{"formula": "ZnO", "sg": "No. 216", "xc": "PET-OMat-S (machine-learned potential)", "unit cell volume [Å³]": 99.16, "number of formula units Z": 4}
{"formula": "YCoO3", "sg": "No. 62", "xc": "r2SCAN meta-GGA", "unit cell volume [Å³]": 204.4, "number of atoms in the cell": 20}
{"formula": "Ba5Ca4", "sg": "No. 139", "xc": "r2SCAN meta-GGA", "unit cell volume [Å³]": 1011, "number of formula units Z": 2}
{"formula": "Co2CrS4", "sg": "P-42m", "xc": "DFT-LDA", "remark": "doubtful", "unit cell volume [Å³]": 119.2, "number of formula units Z": 1}
{"formula": "Sc2InB2N5", "sg": "P-1", "xc": "DFT (PBEsol)", "unit cell volume (Z = 2) [Å³]": 212.3}
{"formula": "PdCuAsS", "sg": "No. 129", "xc": "r2SCAN meta-GGA", "unit cell volume (Z = 2) [Å³]": 165.6}
{"formula": "Ga2SSe2", "sg": "No. 44", "xc": "DFT (PBEsol)", "unit cell volume [Å³]": 234.8, "number of atoms in the cell": 10}
{"formula": "Fe2CoPt", "sg": "No. 187", "xc": "optB88-vdW", "unit cell volume (4 atoms) [Å³]": 51.43}
{"formula": "AlBNP", "sg": "No. 187", "xc": "DFT-LDA", "unit cell volume (4 atoms) [Å³]": 60.74}
{"formula": "Co13Pd3", "sg": "No. 38", "xc": "r2SCAN meta-GGA", "unit cell volume [Å³]": 371.2, "number of atoms in the cell": 32}
{"formula": "K2PdS2", "sg": "No. 36", "xc": "DFT (PBEsol)", "unit cell volume (20 atoms) [Å³]": 486.4}
{"formula": "Ta7NbAu4", "sg": "I4mm", "xc": "r2SCAN meta-GGA", "unit cell volume (24 atoms) [Å³]": 424.6, "volume per atom [Å³]": 17.69}